Calculated properties

Calculations on Fe<sub>2</sub>V<sub>2</sub>O<sub>7</sub> (C2/m) with HSE06 hybrid DFT yield an electronic dielectric constant of 5.42, a n of 2.33, a birefringence magnitude of 0.125, a reflectance in the transparent region below the gap of 0.159 and an electronic part of the polarisability (α<sub>el</sub>) of 19.2 Å³ per formula unit. Calculations on LiSr<sub>4</sub>Si<sub>4</sub>N<sub>8</sub>F (P4nc) with HSE06 hybrid DFT yield an electronic dielectric constant of 4.05, a n of 2.01, a birefringence magnitude of 0.016, a reflectance in the transparent region below the gap of 0.113 and an electronic part of the polarisability (α<sub>el</sub>) of 28.7 Å³ per formula unit. With r2SCAN meta-GGA, we obtain for BaZnSnF6 (P3) an electronic dielectric constant of 2.81, an ionic contribution to the dielectric constant of 31.6, a n of 1.68, a birefringence magnitude of 0.077, a reflectance in the transparent region below the gap of 0.064 and an electronic part of the polarisability (α<sub>el</sub>) of 12.1 Å³ per formula unit. Calculations on half-Heusler lithium zinc antimonide with r2SCAN meta-GGA yield an electronic dielectric constant of 12.5, an ionic contribution to the dielectric constant of 5.70, a n of 3.53, a birefringence magnitude of 0.000, a reflectance in the transparent region below the gap of 0.312 and an electronic part of the polarisability (α<sub>el</sub>) of 12.1 Å³ per formula unit.